Simulation summary

YScZn3 (C2/m)
functional: DFT (r2SCAN)
small-sphere absorption in water over the 400–700 nm range: 20 μm²/μm³
small-sphere absorption in water over the 700–1350 nm range: 3.9 μm²/μm³

Ir4PdIn5 (P4/mmm)
functional: DFT (r2SCAN)
small-sphere absorption in water over the 400–700 nm range: 18 μm²/μm³
small-sphere absorption in water over the 700–1350 nm range: 6.6 μm²/μm³